Computed values

Cs3Bi2Cu3S6 (C2/m) was studied in r²SCANh, where its net magnetisation equals 0.00 μB per formula unit.